DFT results

## C10H8N2S2 (C2221)
r²SCAN+rVV10 results
unit cell volume (Z = 4): 941.6 Å³

## cubic BePd6Er2 (Fm-3m, No. 225)
DFT (r2SCAN) results
unit cell volume: 575.6 Å³
number of formula units Z: 4
volume per atom: 15.99 Å³

## orthorhombic Ti6MnTeO16 (Cmmm, No. 65)
r²SCAN+U results
unit cell volume (Z = 2): 513.6 Å³

## orthorhombic GaB5N4P2 (Amm2, No. 38)
PBE+D3(BJ) results
unit cell volume: 279.4 Å³
number of formula units Z: 2

## rhombohedral Cd3MgF6 (R32, No. 155)
r²SCAN+rVV10 results
unit cell volume (hexagonal axes): 466.5 Å³
number of formula units Z: 3

## rhombohedral In3AlP3Bi (R3m, No. 160)
DFT-LDA results
unit cell volume (hexagonal axes): 629.4 Å³
number of atoms in the cell: 24

## zincblende SnGe
DFT (r2SCAN) results
unit cell volume: 230.2 Å³
number of formula units Z: 4
volume per atom: 28.78 Å³

## monoclinic Al3Ni2Co (C2/m, No. 12)
DFT (PBEsol) results
unit cell volume (Z = 2): 139.1 Å³

## orthorhombic Pd11Mn (Immm, No. 71)
PET-OMat-S (machine-learned potential) results
remark: not the ground state
unit cell volume (Z = 2): 364.8 Å³
volume per atom: 15.20 Å³

## GeSi5 (C222)
mBEEF results
unit cell volume: 487.5 Å³
number of formula units Z: 4

## tetragonal ordered Sr0.5Ca0.5S2 (I422, No. 97)
HSE06+D3 results
unit cell volume: 256.6 Å³
number of atoms in the cell: 12

## monoclinic GaCsSe2 (C2/c, No. 15)
DFT (PBEsol) results
unit cell volume (Z = 4): 532.3 Å³

## orthorhombic Mn2TaB (Cmcm, No. 63)
MACE-MPA-0 (machine-learned potential) results
unit cell volume (16 atoms): 179.4 Å³

## Sr5Mg3 (P63/mcm)
DFT (r2SCAN) results
unit cell volume: 696.6 Å³
number of formula units Z: 2
volume per atom: 43.54 Å³

## tetragonal TaTiC (I41md, No. 109)
SevenNet-l3i5 (machine-learned potential) results
unit cell volume (24 atoms): 328.3 Å³

## hexagonal NbTa2N3 (P-6, No. 174)
PET-OMAD-S (machine-learned potential) results
unit cell volume: 67.67 Å³
number of formula units Z: 1

## monoclinic PdSiTe3 (C2/m, No. 12)
r²SCAN+rVV10 results
unit cell volume (20 atoms): 595.4 Å³

## BaS2 (C2/c)
DFT (PBE) results
unit cell volume: 359.5 Å³
number of formula units Z: 4
volume per atom: 29.96 Å³

## hexagonal TaHfB4 (P6/mmm, No. 191)
DFT (r2SCAN) results
unit cell volume (Z = 1): 56.82 Å³

## cubic CuY (Pm-3m, No. 221)
DFT (PBE) results
unit cell volume: 42.17 Å³
number of formula units Z: 1
volume per atom: 21.08 Å³

## SnSi4O9 (C2)
hybrid DFT (HSE06) results
unit cell volume: 312.4 Å³
number of atoms in the cell: 28

## CrI2Cl (C2/m)
r²SCAN+rVV10 results
unit cell volume: 500.0 Å³
number of atoms in the cell: 16
volume per atom: 31.25 Å³

## cubic AlCuSc2 (Fm-3m, No. 225)
r²SCAN+rVV10 results
unit cell volume (Z = 4): 293.0 Å³

## orthorhombic Mo2O5 (Pmmn, No. 59)
r²SCAN+U results
unit cell volume (14 atoms): 192.6 Å³
volume per atom: 13.76 Å³